Calculated properties

YB4 in P4/mbm, no. 127 / PBEsol, quasi-harmonic to first order / mean linear thermal expansion at 300 K by PBEsol 5.6 10⁻⁶/K / mean linear thermal expansion from 300 to 1000 K by PBEsol 7.6 10⁻⁶/K / mean Grüneisen parameter at 300 K by PBEsol 1.24 / thermal pressure coefficient at 300 K by PBEsol 2.98 MPa/K; vs experimental value: linear thermal expansion coefficient 7.68 10⁻⁶/K (293 to 1273 K)
BaC6 in P6/mmm, no. 191 / PBEsol, quasi-harmonic to first order / mean linear thermal expansion at 300 K by PBEsol 4.3 10⁻⁶/K / mean linear thermal expansion from 300 to 1000 K by PBEsol 5.7 10⁻⁶/K / mean Grüneisen parameter at 300 K by PBEsol 0.82 / thermal pressure coefficient at 300 K by PBEsol 1.32 MPa/K
YbAg2Si2 in I4/mmm, no. 139 / PBEsol, quasi-harmonic to first order / mean linear thermal expansion at 300 K by PBEsol 14.0 10⁻⁶/K / mean linear thermal expansion from 300 to 1000 K by PBEsol 14.8 10⁻⁶/K / mean Grüneisen parameter at 300 K by PBEsol 1.85
TbTa4C5 in R-3m, no. 166 / PBEsol, quasi-harmonic to first order / mean linear thermal expansion at 300 K by PBEsol 6.2 10⁻⁶/K / mean linear thermal expansion from 300 to 1000 K by PBEsol 7.3 10⁻⁶/K / mean Grüneisen parameter at 300 K by PBEsol 2.00 / thermal pressure coefficient at 300 K by PBEsol 5.32 MPa/K
L12 YIn3 / PBEsol, quasi-harmonic to first order / mean linear thermal expansion at 300 K by PBEsol 17.7 10⁻⁶/K / mean linear thermal expansion from 300 to 1000 K by PBEsol 18.1 10⁻⁶/K / mean Grüneisen parameter at 300 K by PBEsol 1.91 / thermal pressure coefficient at 300 K by PBEsol 3.28 MPa/K; vs experimental value: linear thermal expansion coefficient 18.2 10⁻⁶/K (293 K, X-ray diffraction)
ScSiB in P-6m2 / PBEsol, quasi-harmonic to first order / mean linear thermal expansion at 300 K by PBEsol 8.7 10⁻⁶/K / mean linear thermal expansion from 300 to 1000 K by PBEsol 10.3 10⁻⁶/K / mean Grüneisen parameter at 300 K by PBEsol 1.47
ThAl3 in P63/mmc / PBEsol, quasi-harmonic to first order / mean linear thermal expansion at 300 K by PBEsol 9.9 10⁻⁶/K / mean linear thermal expansion from 300 to 1000 K by PBEsol 10.6 10⁻⁶/K / mean Grüneisen parameter at 300 K by PBEsol 1.43
Mg2Ir5B2As in P4/mbm, no. 127 / PBEsol, quasi-harmonic to first order / mean linear thermal expansion at 300 K by PBEsol 8.5 10⁻⁶/K / mean linear thermal expansion from 300 to 1000 K by PBEsol 9.3 10⁻⁶/K / mean Grüneisen parameter at 300 K by PBEsol 2.07 / thermal pressure coefficient at 300 K by PBEsol 5.79 MPa/K
Ga3Si5P2 in Pmma / PBEsol, quasi-harmonic to first order / mean linear thermal expansion at 300 K by PBEsol 3.5 10⁻⁶/K / mean linear thermal expansion from 300 to 1000 K by PBEsol 4.4 10⁻⁶/K / mean Grüneisen parameter at 300 K by PBEsol 0.49 / thermal pressure coefficient at 300 K by PBEsol 0.85 MPa/K
Zr2SnB2 in R-3m, no. 166 / PBEsol, quasi-harmonic to first order / mean linear thermal expansion at 300 K by PBEsol 7.2 10⁻⁶/K / mean linear thermal expansion from 300 to 1000 K by PBEsol 8.4 10⁻⁶/K / mean Grüneisen parameter at 300 K by PBEsol 1.47 / thermal pressure coefficient at 300 K by PBEsol 3.24 MPa/K
Ca3Au4Zn2Ga5 in Immm, no. 71 / PBEsol, quasi-harmonic to first order / mean linear thermal expansion at 300 K by PBEsol 18.1 10⁻⁶/K / mean Grüneisen parameter at 300 K by PBEsol 1.98 / thermal pressure coefficient at 300 K by PBEsol 4.24 MPa/K
RhP3 in Im-3 / PBEsol, quasi-harmonic to first order / mean linear thermal expansion at 300 K by PBEsol 4.9 10⁻⁶/K / mean linear thermal expansion from 300 to 1000 K by PBEsol 5.8 10⁻⁶/K / mean Grüneisen parameter at 300 K by PBEsol 1.13 / thermal pressure coefficient at 300 K by PBEsol 2.42 MPa/K